Calculated properties

r2SCAN+rVV10 gives FrCm2Cl8 (space group Cmmm) a principal component of the electric field gradient at the francium site of 13.0 ×10²¹ V/m² and an asymmetry parameter η of the Fr EFG tensor of 0.09.